MACE-MPA-0+D3(BJ) (machine-learned potential) run on In5Ga3Se8 (space group P3m1, #156) finished: volume = 28.2 Å³ per atom
r2SCAN meta-GGA run on Pt2AuB (space group R3m) finished: field gradient Vzz (B) = 0.53 ×10²¹ V/m², field gradient's asymmetry (B) = 0.00, quadrupole coupling size (B) = 0.520 MHz, highest NQR line (B) = 0.260 MHz